| Compound | Symmetry | Method | E − E<sub>β</sub>-Sn [meV/atom] |
|---|---|---|---|
| Sn | Fm-3m | PET-MAD-S 1.6 (machine-learned potential) | 107.9 |